Calculated properties

| compound | symmetry | theory | result |
|---|---|---|---|
| Mg3TeSe2 | Immm | TPSS | volume of the unit cell (Z = 2) 272.1 Å³; volume per atom 22.68 Å³ |
| Ge2N2O | Imm2 | LDA | volume of the unit cell 136.3 Å³; number of formula units Z 2; volume per atom 13.63 Å³ |